Compound & Space group & Theory & Remark & net magnetic moment μ [μ_B/atom] \\
\hline
monoclinic K₂YNpS₄ & P2/m, no. 10 & r2SCAN+rVV10 & - & 0.5 \\
orthorhombic V₄Si₂N & Pbam, no. 55 & r2SCAN meta-GGA & - & 0.0 \\
tetragonal Ca₄AgO₅ & I4/m, no. 87 & r2SCAN meta-GGA & - & 0.0 \\
CuGeSbTe & R3m & r2SCAN+rVV10 & - & 0.0 \\
Mn2Fe5Pd3 & P2/m & DFT (PBEsol) & doubtful & 0.9 \\
monoclinic Sr₄NiZn₃ & Pm, no. 6 & r2SCAN meta-GGA & the magnetic order is undecided & 0.0 \\
tetragonal RbCuZnTe₂ & I-4m2, no. 119 & r2SCAN meta-GGA & - & 0.0 \\
hexagonal MoReN & P6₃mc, no. 186 & r2SCAN meta-GGA & - & 0.0 \\
Ag2MnCr2S6 & C2/m & r2SCAN meta-GGA & - & 0.8 \\
monoclinic LaY₂Au₃ & P2₁/m, no. 11 & r2SCAN meta-GGA & - & 0.0 \\
VRuIrGa & F-43m & TM & - & 0.3 \\
trigonal TlNiPuCl₆ & P-31c, no. 163 & r2SCAN+U & - & 0.0 \\
tetragonal Ni₆SbSe₂ & I4mm, no. 107 & r2SCAN meta-GGA & - & 0.1 \\
tetragonal NbFe₄P₂ & P4₂/mnm, no. 136 & r2SCAN meta-GGA & - & 1.3 \\
Lu2YC & P63mc & r2SCAN+D4 & the magnetic order is undecided & 0.1 \\
monoclinic TaVSi₃C₅ & Cm, no. 8 & DFT (PBEsol) & - & 0.0 \\